Computed values

According to HLE16, LiNbO3-type MgTiO3 in R3c (-2% biaxial strain in the (0001) plane) (remark: doubtful) has a CBM effective mass of 2.20 m₀.
According to DFT-r2SCAN, Rb2CuAsO4 in P21/m has a CBM effective mass of 0.65 m₀.
According to revTPSS, CaMgSe2 in Cmcm has a CBM effective mass of 0.25 m₀.
At the HLE16 level, Zr3Pd4As4 in I-42m shows a CBM effective mass of 0.53 m₀.
According to DFT-r2SCAN, K4TlF5 in I4/m has a CBM effective mass of 1.10 m₀.
At the DFT-r2SCAN level, Zn3WN4 in I-42m shows a CBM effective mass of 0.66 m₀.
At the DFT-r2SCAN level, K2AgAuS2 in C2/m shows a CBM effective mass of 0.42 m₀.
According to r2SCAN+D4, GaSCl in Amm2 (+1.5% biaxial strain in the (001) plane, other dimensions held) has a CBM effective mass of 0.32 m₀.
According to r2SCAN+rVV10, Bi2Te2Se in P21/m has a CBM effective mass of 0.17 m₀.
According to DFT-r2SCAN, Mg2InTaN4 in I-42m has a CBM effective mass of 0.73 m₀.
At the DFT-r2SCAN level, barium pyroborate in P21/c shows a CBM effective mass of 0.54 m₀.
At the DFT-r2SCAN level, Na3RhF6 in P21/c shows a CBM effective mass of 12.00 m₀.
According to r2SCAN+rVV10, C12H14BiBr5N2 in P21 has a CBM effective mass of 4.10 m₀.
At the r2SCAN+U+rVV10 level, Na2WCl6 in P21/c shows a CBM effective mass of 7.00 m₀.
According to DFT-HSE06, dicobalt nitride in Pnnm has a CBM effective mass of 0.79 m₀.
At the DFT-HSE06 level, NaSbTe2 in R3m shows a CBM effective mass of 0.15 m₀.
According to r2SCAN+rVV10, IrPCl2 in P3m1 has a CBM effective mass of 0.73 m₀.
At the DFT-r2SCAN level, RbBrCl2 in R-3m (-2% biaxial strain in the (0001) plane) shows a CBM effective mass of 1.16 m₀.
At the r2SCAN+rVV10 level, KAgY2Br8 in P2/m shows a CBM effective mass of 1.60 m₀.
At the r2SCAN+U+rVV10 level, KNa2TiCl6 in P1 shows a CBM effective mass of 25.00 m₀.
According to r2SCAN+D3(BJ), LuNbO4 in P4/nbm has a CBM effective mass of 3.23 m₀.
At the r2SCAN-L level, Y2SnMoO8 in I-4 (remark: doubtful) shows a CBM effective mass of 3.84 m₀.
According to DFT-PBEsol, Li2MnSnSe4 in I-4 (-1.5% biaxial strain in the (110) plane) has a CBM effective mass of 0.84 m₀.
At the DFT-r2SCAN level, CsNaPbO3 in Cmcm shows a CBM effective mass of 0.42 m₀.